PBEsol+U run on YPdAsP in P4/nmm finished: conventional cell volume (Z = 2) = 145.1 Å³
DFT-PBEsol run on HfPd3Al2 in P-3m1 finished: unit cell volume = 185.2 Å³, number of formula units Z = 2
r2SCAN+rVV10 run on orthorhombic K2PdTeS in Imm2, #44 finished: unit cell volume = 278.6 Å³, number of atoms in the cell = 10, volume per atom = 27.86 Å³
DFT-r2SCAN run on NbV2Ga2 in P4/mbm finished: volume of the conventional unit cell (10 atoms) = 150.5 Å³, volume per atom = 15.05 Å³
optB88-vdW run on cubic yttrium monocarbide in F-43m, #216 finished: cell volume V (Z = 4) = 161.3 Å³
r2SCANh run on KTaO3 in Pm-3m finished: cell volume V = 63.10 Å³, number of formula units Z = 1
DFT-PBEsol run on monoclinic Ba6SnPb2Ge3 in C2, #5 finished: unit cell volume (24 atoms) = 855.5 Å³
DFT-r2SCAN run on orthorhombic HfZrIr2 in Cmcm, #63 finished: unit cell volume = 288.8 Å³, number of formula units Z = 4
PET-OMat-S (machine-learned potential) run on Hf2Ta3Si4 in P21/c finished: unit-cell volume = 296.9 Å³, number of atoms in the cell = 18, volume per atom = 16.50 Å³
DFT-r2SCAN run on hexagonal Ag5Au3Sn4O12 in P-62m, #189 finished: unit cell volume = 349.7 Å³, number of atoms in the cell = 24
DFT-r2SCAN run on cubic Au3Zn in Pm-3m, #221 finished: unit-cell volume (Z = 1) = 66.67 Å³
PET-OMat-S (machine-learned potential) run on NaGaTe2 in I4/mcm finished: conventional cell volume (Z = 4) = 474.3 Å³
r2SCAN+rVV10 run on Hf3SnO8 in Pm-3m finished: unit cell volume (12 atoms) = 127.9 Å³
r2SCAN+rVV10 run on RbTlHfSe3 in P21/m finished: unit-cell volume (12 atoms) = 349.3 Å³
WC run on tetragonal Zn6SeTe5 in P-4m2, #115 finished: unit cell volume (12 atoms) = 333.1 Å³
DFT-r2SCAN run on trigonal Ba2Bi2O5 in P-3, #147 finished: unit cell volume = 1604 Å³, number of atoms in the cell = 54, volume per atom = 29.71 Å³
vdW-DF-cx run on orthorhombic iridium monosilicide finished: unit cell volume (Z = 4) = 113.0 Å³, volume per atom = 14.13 Å³
AM05 run on 1:2 ordered perovskite barium magnesium tantalate finished: unit cell volume = 203.6 Å³, number of atoms in the cell = 15
DFT-r2SCAN run on tetragonal Ta2AuMg in P4/mmm, #123 finished: unit cell volume (4 atoms) = 72.02 Å³
DFT-r2SCAN run on monoclinic ScZr3C4 in P2/c, #13 finished: cell volume (16 atoms) = 208.0 Å³
PET-OMat-S (machine-learned potential) run on zinc-blende CdSe in F-43m finished: unit cell volume = 239.2 Å³, number of formula units Z = 4
DFT (LDA) run on trigonal In3GaAl2N6 in P3m1, #156 finished: volume of the conventional unit cell (12 atoms) = 152.5 Å³
DFT-r2SCAN run on tetragonal SrGa4 in I4/mmm, #139 finished: conventional cell volume = 209.3 Å³, number of atoms in the cell = 10
r2SCAN+rVV10 run on orthorhombic Mo2WPt6CuNi2 in Cmmm, #65 finished: unit cell volume = 336.4 Å³, number of formula units Z = 2